DFT results

At the B1WC level, SrCa2Te3 in C2/m (C2/m order) (remark: doubtful: it includes the strain energy of another functional's geometry) shows a total energy with respect to the Immm-ordered phase of -2.719 meV/atom.